{"formula": "Cd₅Hg₃S₇Se", "sg": "P3m1", "xc": "WC", "remark": "doubtful: it includes the strain energy of another functional's geometry", "energy of formation [eV per atom]": -0.46}
{"formula": "Cu₂La₃Pt₂Si₄", "sg": "Immm", "xc": "r²SCAN", "energy of formation [eV per atom]": -0.87}
{"formula": "Ba₂MnO₆Ru", "sg": "I4/mmm", "xc": "r2SCAN+U", "energy of formation [eV per atom]": -2.33}
{"formula": "Au3NbTe4", "sg": "P2", "xc": "r2SCAN+rVV10", "energy of formation [eV per atom]": -0.07}
{"formula": "AgCoMg₂", "sg": "P4/mmm", "xc": "LAK", "energy of formation [eV per atom]": 0.18}
{"formula": "La₄PdPt₂", "sg": "C2/m", "xc": "r²SCAN", "energy of formation [eV per atom]": -0.94}
{"formula": "RbAlPH", "sg": "P63mc", "xc": "DFT-LDA", "energy of formation [eV per atom]": -0.54}
{"formula": "B₄Ca₂Rh₃Ru₂", "sg": "Fmmm", "xc": "r²SCAN", "energy of formation [eV per atom]": -0.58}
{"formula": "Al₈HfNb₄Zr", "sg": "P4/mmm", "xc": "r²SCAN", "energy of formation [eV per atom]": -0.44}
{"formula": "Bi₅Sr₈Zn", "sg": "I-4", "xc": "r2SCAN+rVV10", "energy of formation [eV per atom]": -0.96}
{"formula": "rutile vanadium(IV) oxide", "sg": "P4₂/mnm", "xc": "AM05", "remark": "doubtful: it includes the strain energy of another functional's geometry", "energy of formation [eV per atom]": -2.44, "experiment": "formation enthalpy -2.46 eV/atom (tetragonal)"}
{"formula": "KMnCr2O8", "sg": "P-1", "xc": "r2SCAN+U", "energy of formation [eV per atom]": -1.87}
{"formula": "Ba2Cu4Sb3As", "sg": "P-4m2", "xc": "r²SCAN", "energy of formation [eV per atom]": -0.55}
{"formula": "O₁₆SrV₄Y₃", "sg": "P-4m2", "xc": "r²SCAN", "energy of formation [eV per atom]": -3.08}
{"formula": "Pd₄Rh₅", "sg": "I4/mmm", "xc": "r²SCAN", "energy of formation [eV per atom]": 0.10}
{"formula": "CaBePH", "sg": "P3m1", "xc": "r²SCAN", "energy of formation [eV per atom]": -0.89}
{"formula": "ZrTa2", "sg": "Fd-3m", "xc": "r²SCAN", "energy of formation [eV per atom]": 0.09}
{"formula": "AgCu₂Ni", "sg": "I-4m2", "xc": "MACE-MPA-0 (machine-learned potential)", "energy of formation [eV per atom]": 0.14}
{"formula": "SrPdGa2Si", "sg": "Imm2", "xc": "r²SCAN", "energy of formation [eV per atom]": -0.60}
{"formula": "C₃H₉Br₂ISe", "sg": "C2/c", "xc": "GGA-PBEsol", "energy of formation [eV per atom]": -0.24}
{"formula": "Na2UTe3", "sg": "C2/m", "xc": "r2SCAN+rVV10", "energy of formation [eV per atom]": -1.13}
{"formula": "AuCu₂Ti", "sg": "Fm-3m", "xc": "r²SCAN", "energy of formation [eV per atom]": -0.19}
{"formula": "In4Sn5Bi", "sg": "P4/mmm", "xc": "r²SCAN", "energy of formation [eV per atom]": 0.15}
{"formula": "Ba1.5Sr1.5GeO", "sg": "Pnma", "case": "random alloy", "xc": "r2SCAN+rVV10", "energy of formation [eV per atom]": -1.58}
{"formula": "Ca₂SnSrTe₄", "sg": "I4/mmm", "xc": "r²SCAN", "energy of formation [eV per atom]": -1.51}
{"formula": "S₂Se₂Te₂TiW₂", "sg": "P3m1", "xc": "DFT-LDA", "remark": "doubtful: it includes the strain energy of another functional's geometry", "energy of formation [eV per atom]": -0.66}
{"formula": "Al₃As₇Ga₂Y₂", "sg": "R3m", "xc": "SCAN+rVV10", "remark": "doubtful: it includes the strain energy of another functional's geometry", "energy of formation [eV per atom]": -0.60}
{"formula": "Cr₄PbSe₈", "sg": "R-3m", "xc": "r2SCAN+rVV10", "energy of formation [eV per atom]": -0.69}
{"formula": "Al(TeO3)(OH)", "sg": "P21/m", "xc": "r2SCAN+D4", "energy of formation [eV per atom]": -1.90}
{"formula": "Al₅C₃N", "sg": "P6₃/mmc", "xc": "HSE", "energy of formation [eV per atom]": -0.43}
{"formula": "BeCa₂GeO₇Si", "sg": "P2₁", "xc": "r2SCAN+rVV10", "energy of formation [eV per atom]": -2.97}
{"formula": "B₂BaSe₆", "sg": "Cmce", "xc": "r²SCAN", "energy of formation [eV per atom]": -0.70}